Calculated properties

rhombohedral Al2NP in R-3m / PBE / volume per atom: 12 Å³/atom
tetragonal iron gallium arsenide FeGaAs2 in I-42d / r2SCAN / density: 5.17 g cm⁻³ / signed distance to the hull of all other phases (positive above): 172 meV per atom / atomisation energy per atom: 3.42 eV atom⁻¹
monoclinic sodium bismuth oxide Na3Bi5O12 in Pm / the learned potential PET-MAD, at its own relaxed structure and not DFT's / average atomic volume at the MLIP-relaxed geometry: 13.93 Å³/atom / ML-potential formation energy at its own relaxed geometry: -1.242 eV atom⁻¹ / E_hull (ML potential only, no DFT relaxation): 40 meV per atom
rhombohedral potassium tin tribromide in R3c / r2SCAN+rVV10 / magnetic moment per atom: 0.0 μB/atom
Cs2SnH2Cl4 in C2/m / r2SCAN+rVV10, calibrated / tin-119 chemical isomer shift: 1.38 mm/s
(H3O)LiSO4 in R3 / PBEsol, for one domain at 0 K / unsigned longitudinal piezoelectric modulus d in the c direction: 5.4 pC/N
monoclinic AlGa3SbAs3 in Cm / r2SCAN / computed Eg^dir: 0.550 eV
Si with 5% Ge, doped with 10^16.1 cm⁻³ Al, grown at 580 °C / our DFT code (r2SCAN) / base-10 logarithm of the hole concentration per cm³: 16.10 / acceptor transition level relative to the VBM: 0.0321 eV / dopant supersaturation: -0.418 eV
cubic lithium vanadium sulfide Li3VS4 in P-43m / r2SCAN / density: 1.59 g cm⁻³ / signed distance to the hull of all other phases (positive above): -6 meV per atom / atomisation energy per atom: 3.91 eV atom⁻¹
tetragonal HfSiC2 in P-4m2, under uniaxial strain of -3% in the [100] direction / PBEsol / frequency of the lowest Γ-point optical mode (negative values denote imaginary frequencies): 198.7 cm⁻¹
WSe2 with 10^19.8 zirconium dopant atoms per cubic centimetre, synthesized at 1100 °C with the anion share set to 0.76 / VASP (PBEsol) / acceptor transition level relative to the VBM: 0.169 eV / log₁₀(solubility/cm⁻³): 18.56 / dopant supersaturation: 0.453 eV
hexagonal iridium trisilicide in P63/mmc / r2SCAN / ΔEf: 0.2 eV atom⁻¹
monoclinic Ni2B6O11 in C2 / r2SCAN+U / ΔEf: -2.3 eV atom⁻¹
Tl3PaS4 in I-43m / r2SCAN+rVV10 / computed band-gap energy: 1.0 eV
orthorhombic europium osmium boride EuOsB4 in Cmmm / r2SCAN / magnetic moment per atom: 1.0 μB/atom
hexagonal platinum bismuth antimonide Pt2BiSb in P-6m2 / r2SCAN, from the optical spectrum / plasma frequency of the conduction electrons: 6.83 eV